Calculated properties

Zr3TiO4S4 (space group P4mm), wavelength: 193 by HSE → HSE06 refractive index at 193 nm 2.62, birefringence at 193 nm from the HSE06 band structure 0.273